Sr3CaMn2O5S2 in I-4m2; r²SCAN; rms atomic displacement of strontium per Cartesian direction at 0 K 0.041 Å; rms atomic displacement of calcium per Cartesian direction at 0 K 0.053 Å; rms atomic displacement of manganese per Cartesian direction at 0 K 0.036 Å; rms atomic displacement of oxygen per Cartesian direction at 0 K 0.059 Å; rms atomic displacement of sulfur per Cartesian direction at 0 K 0.056 Å
cesium copper bromide (Cs₃Cu₂Br₅) in Pnma; r2SCAN+rVV10; rms atomic displacement of cesium per Cartesian direction at 0 K 0.053 Å; rms atomic displacement of copper per Cartesian direction at 0 K 0.063 Å; rms atomic displacement of bromine per Cartesian direction at 0 K 0.058 Å
cobalt uranium oxide (CoU₂O₆) in P321; r2SCAN+U; rms atomic displacement of cobalt per Cartesian direction at 0 K 0.042 Å; rms atomic displacement of uranium per Cartesian direction at 0 K 0.026 Å; rms atomic displacement of oxygen per Cartesian direction at 0 K 0.059 Å
silver gold aluminum oxide (AgAuAl₂O₄) in P6̄m2; r²SCAN; rms atomic displacement of silver per Cartesian direction at 0 K 0.037 Å; rms atomic displacement of gold per Cartesian direction at 0 K 0.029 Å; rms atomic displacement of aluminum per Cartesian direction at 0 K 0.042 Å; rms atomic displacement of oxygen per Cartesian direction at 0 K 0.049 Å
HoMoO₄F in P2₁/c; r²SCAN; rms atomic displacement of holmium per Cartesian direction at 0 K 0.031 Å; rms atomic displacement of molybdenum per Cartesian direction at 0 K 0.034 Å; rms atomic displacement of oxygen per Cartesian direction at 0 K 0.061 Å; rms atomic displacement of fluorine per Cartesian direction at 0 K 0.062 Å
barium hafnium sulfide (BaHfS₃) in Pnma; r²SCAN; rms atomic displacement of barium per Cartesian direction at 0 K 0.043 Å; rms atomic displacement of hafnium per Cartesian direction at 0 K 0.033 Å; rms atomic displacement of sulfur per Cartesian direction at 0 K 0.055 Å
CaPtGeO₆ in P3̄1c; r²SCAN; rms atomic displacement of calcium per Cartesian direction at 0 K 0.048 Å; rms atomic displacement of platinum per Cartesian direction at 0 K 0.027 Å; rms atomic displacement of germanium per Cartesian direction at 0 K 0.036 Å; rms atomic displacement of oxygen per Cartesian direction at 0 K 0.055 Å
nickel palladium silicide (NiPd₃Si₄) in P2₁/m; r²SCAN; rms atomic displacement of nickel per Cartesian direction at 0 K 0.042 Å; rms atomic displacement of palladium per Cartesian direction at 0 K 0.036 Å; rms atomic displacement of silicon per Cartesian direction at 0 K 0.049 Å
BiMgO(AsO₄) in P1̄; r²SCAN; rms atomic displacement of bismuth per Cartesian direction at 0 K 0.031 Å; rms atomic displacement of magnesium per Cartesian direction at 0 K 0.051 Å; rms atomic displacement of arsenic per Cartesian direction at 0 K 0.035 Å; rms atomic displacement of oxygen per Cartesian direction at 0 K 0.058 Å
Cd3ZnO4 in Pmn21; r²SCAN; rms atomic displacement of cadmium per Cartesian direction at 0 K 0.042 Å; rms atomic displacement of zinc per Cartesian direction at 0 K 0.044 Å; rms atomic displacement of oxygen per Cartesian direction at 0 K 0.058 Å
L10 FePd in P4/mmm; r²SCAN; rms atomic displacement of iron per Cartesian direction at 0 K 0.044 Å; rms atomic displacement of palladium per Cartesian direction at 0 K 0.035 Å
beryllium zinc tin arsenide (BeZnSn₂As₄) in I4̄2m; r²SCAN; rms atomic displacement of beryllium per Cartesian direction at 0 K 0.070 Å; rms atomic displacement of zinc per Cartesian direction at 0 K 0.047 Å; rms atomic displacement of tin per Cartesian direction at 0 K 0.038 Å; rms atomic displacement of arsenic per Cartesian direction at 0 K 0.041 Å
calcium silver fluoride (CaAgF₃) in Pnma; r²SCAN; rms atomic displacement of silver per Cartesian direction at 0 K 0.051 Å; rms atomic displacement of calcium per Cartesian direction at 0 K 0.050 Å; rms atomic displacement of fluorine per Cartesian direction at 0 K 0.076 Å
KBS₂ in R3̄c; r²SCAN; rms atomic displacement of potassium per Cartesian direction at 0 K 0.071 Å; rms atomic displacement of boron per Cartesian direction at 0 K 0.067 Å; rms atomic displacement of sulfur per Cartesian direction at 0 K 0.067 Å
Ba4Mn3ScO12 in R-3m; r2SCAN+U; rms atomic displacement of barium per Cartesian direction at 0 K 0.037 Å; rms atomic displacement of manganese per Cartesian direction at 0 K 0.036 Å; rms atomic displacement of scandium per Cartesian direction at 0 K 0.042 Å; rms atomic displacement of oxygen per Cartesian direction at 0 K 0.058 Å
Bi(BF₄)₃ in P6₃/m; r²SCAN; rms atomic displacement of bismuth per Cartesian direction at 0 K 0.035 Å; rms atomic displacement of boron per Cartesian direction at 0 K 0.057 Å; rms atomic displacement of fluorine per Cartesian direction at 0 K 0.072 Å
intermetallic SrCa₂Bi₂ in P3̄m1; r2SCAN+rVV10; rms atomic displacement of strontium per Cartesian direction at 0 K 0.049 Å; rms atomic displacement of calcium per Cartesian direction at 0 K 0.056 Å; rms atomic displacement of bismuth per Cartesian direction at 0 K 0.038 Å
CaV4O9 in P4/n; r2SCAN+U; rms atomic displacement of calcium per Cartesian direction at 0 K 0.048 Å; rms atomic displacement of vanadium per Cartesian direction at 0 K 0.038 Å; rms atomic displacement of oxygen per Cartesian direction at 0 K 0.059 Å
strontium yttrium chromium oxide (Sr₃YCr₂O₈) in P1; r2SCAN+U; rms atomic displacement of strontium per Cartesian direction at 0 K 0.038 Å; rms atomic displacement of yttrium per Cartesian direction at 0 K 0.037 Å; rms atomic displacement of chromium per Cartesian direction at 0 K 0.035 Å; rms atomic displacement of oxygen per Cartesian direction at 0 K 0.058 Å
RbCrUO6(OH)·H2O in P21/c; r²SCAN; rms atomic displacement of rubidium per Cartesian direction at 0 K 0.060 Å; rms atomic displacement of chromium per Cartesian direction at 0 K 0.044 Å; rms atomic displacement of uranium per Cartesian direction at 0 K 0.033 Å; rms atomic displacement of oxygen per Cartesian direction at 0 K 0.073 Å; rms atomic displacement of hydrogen per Cartesian direction at 0 K 0.150 Å
MgSnTeO₆ in P3̄1c; r²SCAN; rms atomic displacement of magnesium per Cartesian direction at 0 K 0.048 Å; rms atomic displacement of tin per Cartesian direction at 0 K 0.029 Å; rms atomic displacement of tellurium per Cartesian direction at 0 K 0.027 Å; rms atomic displacement of oxygen per Cartesian direction at 0 K 0.051 Å
cesium platinum hydride (Cs₂PtH₆) in Fm3̄m; r²SCAN; rms atomic displacement of cesium per Cartesian direction at 0 K 0.052 Å; rms atomic displacement of platinum per Cartesian direction at 0 K 0.042 Å; rms atomic displacement of hydrogen per Cartesian direction at 0 K 0.151 Å
scandium aluminum oxide (Sc₃Al₅O₁₂) in Ia3̄d; r²SCAN; rms atomic displacement of scandium per Cartesian direction at 0 K 0.043 Å; rms atomic displacement of aluminum per Cartesian direction at 0 K 0.041 Å; rms atomic displacement of oxygen per Cartesian direction at 0 K 0.052 Å
MnSO₃ in R3̄; r2SCAN+U; rms atomic displacement of manganese per Cartesian direction at 0 K 0.047 Å; rms atomic displacement of sulfur per Cartesian direction at 0 K 0.045 Å; rms atomic displacement of oxygen per Cartesian direction at 0 K 0.062 Å
NdHO in P4/nmm; r²SCAN; rms atomic displacement of neodymium per Cartesian direction at 0 K 0.032 Å; rms atomic displacement of oxygen per Cartesian direction at 0 K 0.056 Å; rms atomic displacement of hydrogen per Cartesian direction at 0 K 0.138 Å
α-OsP4 in P21/c; r²SCAN; rms atomic displacement of osmium per Cartesian direction at 0 K 0.025 Å; rms atomic displacement of phosphorus per Cartesian direction at 0 K 0.041 Å
Zr5Ge3 in P63/mcm; r²SCAN; rms atomic displacement of zirconium per Cartesian direction at 0 K 0.035 Å; rms atomic displacement of germanium per Cartesian direction at 0 K 0.038 Å
aluminum chromium vanadium oxide (AlCr₂VO₆) in R3; r2SCAN+U; rms atomic displacement of aluminum per Cartesian direction at 0 K 0.042 Å; rms atomic displacement of chromium per Cartesian direction at 0 K 0.035 Å; rms atomic displacement of vanadium per Cartesian direction at 0 K 0.036 Å; rms atomic displacement of oxygen per Cartesian direction at 0 K 0.049 Å
InAl3Sb4 in P-43m; r2SCAN+rVV10; rms atomic displacement of indium per Cartesian direction at 0 K 0.042 Å; rms atomic displacement of aluminum per Cartesian direction at 0 K 0.055 Å; rms atomic displacement of antimony per Cartesian direction at 0 K 0.040 Å
α-SrCN2 in Pnma; r²SCAN; rms atomic displacement of strontium per Cartesian direction at 0 K 0.044 Å; rms atomic displacement of carbon per Cartesian direction at 0 K 0.060 Å; rms atomic displacement of nitrogen per Cartesian direction at 0 K 0.067 Å
U(PO₄)Cl in Cmcm; r2SCAN+U; rms atomic displacement of uranium per Cartesian direction at 0 K 0.028 Å; rms atomic displacement of phosphorus per Cartesian direction at 0 K 0.039 Å; rms atomic displacement of oxygen per Cartesian direction at 0 K 0.061 Å; rms atomic displacement of chlorine per Cartesian direction at 0 K 0.061 Å
Heusler Ni2MnSn in Fm-3m; r²SCAN; rms atomic displacement of nickel per Cartesian direction at 0 K 0.049 Å; rms atomic displacement of manganese per Cartesian direction at 0 K 0.043 Å; rms atomic displacement of tin per Cartesian direction at 0 K 0.037 Å